Computed values

With SevenNet-0 (machine-learned potential), we obtain for YIn3O6 (space group Pm) a volume of the unit cell (Z = 2) of 259.1 Å³.